First-principles data

1. tetragonal Mg2GaO4 [No. 139]: MACE-MPA-0 (machine-learned potential) lowest optical phonon frequency at Γ (imaginary shown as negative) -211.9 cm⁻¹